PBE0 predicts that Ba8RuTa15O48 (space group P312) has a unit cell volume (Z = 1) of 1125 Å³.
LDA gives Pt5SiP (space group P4/mmm) a unit cell volume (Z = 1) of 101.8 Å³.